DFT results

Formula  Space group  Method  Conventional cell volume (Z = 4) [Å³]  Volume per atom [Å³]
orthorhombic Bi₃CsSe₅  Pnma, no. 62  DFT (r2SCAN)  1201  33.35